First-principles data

Compound & Space group & Method & Remark & Result \\
\hline
AlHfCo2 & Fm-3m, #225 & DFT-r2SCAN & - & magnetic moment 0.00 μB per formula unit \\
HfTaPd6 & P4/mmm & DFT-PBEsol & - & magnetic moment 0.00 μB/formula unit \\
AgMn & Pm-3m, #221 & DFT-r2SCAN & not the ground state & magnetic moment 4.32 μB/formula unit \\
Cd4ThBa & P6/mmm, #191 & DFT-r2SCAN & - & magnetic moment per formula unit 0.00 μB \\
Hf4In3O12 & R3, #146 & DFT-PBEsol & - & net magnetic moment per formula unit 0.00 μB \\
RuSrPH & P4/nmm, #129 & r2SCAN+rVV10 & - & total magnetic moment 0.00 μB/formula unit \\
RuTlO4 & P2, #3 & DFT-r2SCAN & - & net moment 0.43 μB/formula unit \\
Mn9C2N4 & P4_2/mnm, #136 & r2SCAN+rVV10 & - & total magnetic moment 0.00 μB/formula unit \\
Cd2CuF6 & P4_2/mnm, #136 & r2SCAN+U & - & magnetic moment 0.00 μB/formula unit \\
Al2InN3 & Cmc2_1, #36 & DFT-HSE06 & - & magnetic moment per formula unit 0.00 μB \\
(CH7N4)(N2SO2F5) & P-1 & r2SCAN+rVV10 & - & magnetic moment 0.00 μB per formula unit \\
NaCl-type BiPu & - & HSEsol & not the ground state & net magnetic moment per formula unit 5.15 μB \\